DFT results

| Crystal | Symmetry | Method | Result |
|---|---|---|---|
| cubic Ti₄C₃N | Pm-3m | PBE+D2 | volume of the conventional unit cell (8 atoms) 79.52 Å³; volume per atom 9.940 Å³ |
| rhombohedral InGaS₂ | R3m | r2SCAN+rVV10 | volume of the conventional unit cell (hexagonal axes) 286.3 Å³; number of formula units Z 3 |
| cubic Sc₂NiRh | Fm-3m | DFT (r2SCAN) | volume of the conventional unit cell (Z = 4) 258.4 Å³ |
| hexagonal Mg₂MnSnO₆ | P6₃/mcm | r2SCAN+U+rVV10 | volume of the conventional unit cell 229.8 Å³; number of atoms in the cell 20; volume per atom 11.49 Å³ |
| orthorhombic Pt₂O₂(SeO₃) | Ibam | r2SCAN+rVV10 | volume of the conventional unit cell (64 atoms) 855.7 Å³; volume per atom 13.37 Å³ |
| PbBr4 | P-43m | DFT (LDA) | volume of the conventional unit cell 156.9 Å³; number of formula units Z 1; volume per atom 31.38 Å³ |
| orthorhombic Ba₂HfOS₃ | Immm | AM05 | volume of the conventional unit cell (14 atoms) 330.1 Å³ |
| OsVF8 | P-1 | r2SCAN+U | volume of the conventional unit cell (10 atoms) 128.9 Å³ |
| monoclinic Mg₆SeS₅ | C2/m | hybrid DFT (HSE06) | volume of the conventional unit cell (Z = 2) 432.0 Å³ |
| orthorhombic NaKAuAs | Ama2 | optB88-vdW | volume of the conventional unit cell (Z = 4) 423.6 Å³ |
| half-Heusler HfCoSb | F-43m | DFT (r2SCAN) | volume of the conventional unit cell 219.1 Å³; number of atoms in the cell 12 |
| Mo9PtRuCu | P4mm | DFT-PBEsol | volume of the conventional unit cell 177.2 Å³; number of atoms in the cell 12 |
| SrTi(AsO4)2 | C2/m | DFT (r2SCAN) | volume of the conventional unit cell (Z = 2) 332.6 Å³; volume per atom 13.86 Å³ |
| hexagonal HfCo₇ | P-6m2 | DFT (r2SCAN) | volume of the conventional unit cell 94.11 Å³; number of formula units Z 1 |
| AcAsO3 | P21/m | DFT (r2SCAN) | volume of the conventional unit cell 153.3 Å³; number of atoms in the cell 10 |
| trigonal AgLiZnTe₂ | P3m1 | optB86b-vdW | volume of the conventional unit cell 122.0 Å³; number of atoms in the cell 5 |
| Na2Sr3PaS6 | C2/m | r2SCAN+rVV10 | volume of the conventional unit cell 603.4 Å³; number of atoms in the cell 24 |
| La2ZnSnO6 | R-3 | MACE-MPA-0 (machine-learned potential) | volume of the conventional unit cell (hexagonal axes, Z = 3) 401.7 Å³; volume per atom 13.39 Å³ |
| hexagonal Y₃PtPd₂In₃ | P-62m | DFT-PBEsol | volume of the conventional unit cell (Z = 1) 190.7 Å³ |
| cubic CoGaSn | F-43m | DFT (r2SCAN) | volume of the conventional unit cell 203.0 Å³; number of atoms in the cell 12 |
| ZrSe2 | P42/nmc | MACE-MPA-0 (machine-learned potential) | volume of the conventional unit cell 146.0 Å³; number of formula units Z 2; volume per atom 24.33 Å³ |
| B2 AuZn | Pm-3m | MACE-MPA-0 (machine-learned potential) | volume of the conventional unit cell 32.31 Å³; number of formula units Z 1; volume per atom 16.16 Å³ |
| orthorhombic Cs₂Au₂Br₅I | Fmm2 | PET-MAD-S 1.6 (machine-learned potential) | volume of the conventional unit cell 1431 Å³; number of formula units Z 4; volume per atom 35.77 Å³ |
| rhombohedral KFe₇O₁₁ | R-3m | r2SCAN+U | volume of the conventional unit cell (hexagonal axes) 1290 Å³; number of formula units Z 6; volume per atom 11.32 Å³ |